CaCo₂(PO₄)₂ [P1̄] by r2SCAN+U -> energy above hull (E_hull) 0.0 meV atom⁻¹, mass density 3.48 g/cm3